compound & symmetry & functional & result \\
\hline
Mo3Cr3Ge2 & Pmm2 & r2SCAN & energy above the convex hull 75 meV/atom; cohesive energy of the solid 4.41 eV/atom; DOS at the Fermi level 0.58 per eV per atom; Sommerfeld constant without mass enhancement 10.96 mJ/(mol K²); D_calc 8.69 g/cm^3 \\
Zr₃NiRhPdAl₃ & P-6, no. 174 & r2SCAN & energy above the convex hull 0.0 meV/atom; cohesive energy of the solid 5.48 eV/atom; DOS at the Fermi level 0.38 per eV per atom; Sommerfeld constant without mass enhancement 8.01 mJ/(mol K²); D_calc 6.80 g/cm^3 \\
ScZr₁₄Ta & Amm2, no. 38 & r2SCAN & energy above the convex hull 93 meV/atom; cohesive energy of the solid 5.65 eV/atom; DOS at the Fermi level 1.16 per eV per atom; Sommerfeld constant without mass enhancement 43.5 mJ/(mol K²); D_calc 6.75 g/cm^3; spin-orbit-corrected formation energy per atom 0.081 eV/atom \\
LaNiIrGa2 & P4/nmm & r2SCAN & energy above the convex hull 2 meV/atom; cohesive energy of the solid 4.98 eV/atom; DOS at the Fermi level 0.49 per eV per atom; Sommerfeld constant without mass enhancement 5.75 mJ/(mol K²); D_calc 9.76 g/cm^3; spin-orbit-corrected formation energy per atom -0.697 eV/atom \\
Ti₄V₂C₃As₃ & C2/c, no. 15 & r2SCAN & energy above the convex hull 8 meV/atom; cohesive energy of the solid 5.85 eV/atom; DOS at the Fermi level 0.51 per eV per atom; Sommerfeld constant without mass enhancement 14.4 mJ/(mol K²); D_calc 6.02 g/cm^3 \\
Zr₃SnO & Cmcm, no. 63 & r2SCAN & energy above the convex hull 98 meV/atom; cohesive energy of the solid 6.05 eV/atom; DOS at the Fermi level 0.56 per eV per atom; Sommerfeld constant without mass enhancement 6.60 mJ/(mol K²); D_calc 7.45 g/cm^3; spin-orbit-corrected formation energy per atom -1.413 eV/atom \\
Pd₄PtAgAu₂ & P4/mmm, no. 123 & r2SCAN & energy above the convex hull 28 meV/atom; cohesive energy of the solid 4.04 eV/atom; DOS at the Fermi level 0.82 per eV per atom; Sommerfeld constant without mass enhancement 15.52 mJ/(mol K²); D_calc 14.71 g/cm^3; spin-orbit-corrected formation energy per atom -0.070 eV/atom \\
Sc₆Ir₅Sn & Immm, no. 71 & r2SCAN & energy above the convex hull 76 meV/atom; cohesive energy of the solid 6.23 eV/atom; DOS at the Fermi level 0.40 per eV per atom; Sommerfeld constant without mass enhancement 11.4 mJ/(mol K²); D_calc 10.7 g/cm^3; spin-orbit-corrected formation energy per atom -0.958 eV/atom \\
RhAuAl₂ & Amm2, no. 38 & r2SCAN & energy above the convex hull 84 meV/atom; cohesive energy of the solid 4.72 eV/atom; DOS at the Fermi level 0.35 per eV per atom; Sommerfeld constant without mass enhancement 3.28 mJ/(mol K²); D_calc 9.59 g/cm^3; spin-orbit-corrected formation energy per atom -0.713 eV/atom \\
CaAuBi & P63mc & r2SCAN+rVV10 & energy above the convex hull 38 meV/atom; cohesive energy of the solid 3.61 eV/atom; DOS at the Fermi level 0.05 per eV per atom; Sommerfeld constant without mass enhancement 0.33 mJ/(mol K²); D_calc 9.62 g/cm^3; spin-orbit-corrected formation energy per atom -0.737 eV/atom \\
Zr₂Co₂Ir₂ZnAl & P-4m2, no. 115 & r2SCAN & energy above the convex hull 53 meV/atom; cohesive energy of the solid 5.68 eV/atom; DOS at the Fermi level 0.29 per eV per atom; Sommerfeld constant without mass enhancement 5.52 mJ/(mol K²); D_calc 10.74 g/cm^3; spin-orbit-corrected formation energy per atom -0.650 eV/atom \\
Y₂AuAl₂ & C2/m, no. 12 & r2SCAN & energy above the convex hull 24 meV/atom; cohesive energy of the solid 4.48 eV/atom; DOS at the Fermi level 0.51 per eV per atom; Sommerfeld constant without mass enhancement 6.00 mJ/(mol K²); D_calc 6.29 g/cm^3; spin-orbit-corrected formation energy per atom -0.728 eV/atom \\
G-phase Hf₆Co₁₆Si₇ & - & r2SCAN & energy above the convex hull 0.0 meV/atom; cohesive energy of the solid 5.66 eV/atom; DOS at the Fermi level 0.39 per eV per atom; Sommerfeld constant without mass enhancement 26.4 mJ/(mol K²); D_calc 10.17 g/cm^3; spin-orbit-corrected formation energy per atom -0.608 eV/atom \\
KTl₄Np₃O₁₂ & Im-3m, no. 229 & r2SCAN & energy above the convex hull 37 meV/atom; cohesive energy of the solid 5.09 eV/atom; DOS at the Fermi level 0.73 per eV per atom; Sommerfeld constant without mass enhancement 34.6 mJ/(mol K²); D_calc 8.73 g/cm^3; spin-orbit-corrected formation energy per atom -2.267 eV/atom \\
Rb₂AgCuCl₆ & I4/mmm, no. 139 & r2SCAN+U+rVV10 & energy above the convex hull 9 meV/atom; DOS at the Fermi level 0.17 per eV per atom; Sommerfeld constant without mass enhancement 3.9 mJ/(mol K²); D_calc 3.75 g/cm^3 \\
Mg₄CuAu₅ & P4/mmm, no. 123 & r2SCAN & energy above the convex hull 11 meV/atom; cohesive energy of the solid 3.28 eV/atom; DOS at the Fermi level 0.25 per eV per atom; Sommerfeld constant without mass enhancement 5.9 mJ/(mol K²); D_calc 11.3 g/cm^3; spin-orbit-corrected formation energy per atom -0.507 eV/atom \\
Sr2Ca2Pd15 & R-3m & r2SCAN & energy above the convex hull 44 meV/atom; cohesive energy of the solid 4.09 eV/atom; DOS at the Fermi level 0.90 per eV per atom; Sommerfeld constant without mass enhancement 40.1 mJ/(mol K²); D_calc 8.93 g/cm^3 \\
LaFeAl9 & P63/mmc & r2SCAN & energy above the convex hull 9 meV/atom; cohesive energy of the solid 3.98 eV/atom; DOS at the Fermi level 0.43 per eV per atom; Sommerfeld constant without mass enhancement 11.2 mJ/(mol K²); D_calc 3.78 g/cm^3 \\
Zr₂GeSi & P2₁/m, no. 11 & r2SCAN & energy above the convex hull 0.0 meV/atom; cohesive energy of the solid 5.91 eV/atom; DOS at the Fermi level 0.20 per eV per atom; Sommerfeld constant without mass enhancement 1.88 mJ/(mol K²); D_calc 6.45 g/cm^3 \\
Fe₂Pd₆Pt & P2₁/c, no. 14 & r2SCAN & energy above the convex hull 67 meV/atom; cohesive energy of the solid 4.51 eV/atom; DOS at the Fermi level 0.56 per eV per atom; Sommerfeld constant without mass enhancement 11.97 mJ/(mol K²); D_calc 11.87 g/cm^3; spin-orbit-corrected formation energy per atom -0.105 eV/atom \\
TiTa₂Te₄ & C2/m, no. 12 & r2SCAN & energy above the convex hull 42 meV/atom; cohesive energy of the solid 4.76 eV/atom; DOS at the Fermi level 0.37 per eV per atom; Sommerfeld constant without mass enhancement 6.09 mJ/(mol K²); D_calc 8.93 g/cm^3; spin-orbit-corrected formation energy per atom -0.516 eV/atom \\
Fe₂Pd₆Ga & C2/m, no. 12 & r2SCAN & energy above the convex hull 46 meV/atom; cohesive energy of the solid 4.36 eV/atom; DOS at the Fermi level 0.47 per eV per atom; Sommerfeld constant without mass enhancement 9.90 mJ/(mol K²); D_calc 10.54 g/cm^3 \\
YIr₄Zn₈ & I4/mmm, no. 139 & r2SCAN & energy above the convex hull 33 meV/atom; cohesive energy of the solid 3.81 eV/atom; DOS at the Fermi level 0.31 per eV per atom; Sommerfeld constant without mass enhancement 9.5 mJ/(mol K²); D_calc 11.39 g/cm^3; spin-orbit-corrected formation energy per atom -0.382 eV/atom \\
Ni₂Ga₂Si & P-3m1, no. 164 & r2SCAN & energy above the convex hull 22 meV/atom; cohesive energy of the solid 4.33 eV/atom; DOS at the Fermi level 0.24 per eV per atom; Sommerfeld constant without mass enhancement 2.80 mJ/(mol K²); D_calc 7.27 g/cm^3 \\
Ca₂CuAu₇ & P-4m2, no. 115 & r2SCAN & energy above the convex hull 79 meV/atom; cohesive energy of the solid 3.64 eV/atom; DOS at the Fermi level 0.42 per eV per atom; Sommerfeld constant without mass enhancement 10.0 mJ/(mol K²); D_calc 12.32 g/cm^3; spin-orbit-corrected formation energy per atom -0.440 eV/atom \\
Hf₄CNS₂ & P-3m1, no. 164 & r2SCAN & energy above the convex hull 79 meV/atom; cohesive energy of the solid 7.04 eV/atom; DOS at the Fermi level 0.33 per eV per atom; Sommerfeld constant without mass enhancement 6.16 mJ/(mol K²); D_calc 11.42 g/cm^3; spin-orbit-corrected formation energy per atom -1.563 eV/atom \\
Sc₄Rh₂PtIn & R-3m, no. 166 & r2SCAN & energy above the convex hull 93 meV/atom; cohesive energy of the solid 5.32 eV/atom; DOS at the Fermi level 0.55 per eV per atom; Sommerfeld constant without mass enhancement 10.40 mJ/(mol K²); D_calc 7.91 g/cm^3; spin-orbit-corrected formation energy per atom -0.929 eV/atom \\
Cr₃Mn₃B₈ & Pmm2, no. 25 & r2SCAN & energy above the convex hull 71 meV/atom; cohesive energy of the solid 5.32 eV/atom; DOS at the Fermi level 0.41 per eV per atom; Sommerfeld constant without mass enhancement 13.7 mJ/(mol K²); D_calc 5.99 g/cm^3 \\
Ag₂PbRhF₈ & P2/m, no. 10 & r2SCAN & energy above the convex hull 34 meV/atom; cohesive energy of the solid 3.53 eV/atom; DOS at the Fermi level 0.44 per eV per atom; Sommerfeld constant without mass enhancement 12.4 mJ/(mol K²); D_calc 6.51 g/cm^3; spin-orbit-corrected formation energy per atom -1.743 eV/atom \\
HfTi₃Ru₄ & Pmmm, no. 47 & r2SCAN & energy above the convex hull 26 meV/atom; cohesive energy of the solid 6.52 eV/atom; DOS at the Fermi level 0.23 per eV per atom; Sommerfeld constant without mass enhancement 4.32 mJ/(mol K²); D_calc 10.01 g/cm^3; spin-orbit-corrected formation energy per atom -0.820 eV/atom \\
Ti₂NbMo & F-43m, no. 216 & r2SCAN & energy above the convex hull 33 meV/atom; cohesive energy of the solid 5.39 eV/atom; DOS at the Fermi level 1.02 per eV per atom; Sommerfeld constant without mass enhancement 9.60 mJ/(mol K²); D_calc 7.00 g/cm^3 \\
Ta₅Al & Cmmm, no. 65 & r2SCAN & energy above the convex hull 72 meV/atom; cohesive energy of the solid 7.32 eV/atom; DOS at the Fermi level 0.93 per eV per atom; Sommerfeld constant without mass enhancement 13.08 mJ/(mol K²); D_calc 14.62 g/cm^3; spin-orbit-corrected formation energy per atom -0.091 eV/atom \\